Calculated properties

1. Cu3Y3Sb4(110) surface (I-43d), outermost layer a half layer of Sb, subsurface YCu, from the bulk band edges: r2SCAN meta-GGA surface ionization potential (IP) 4.77 eV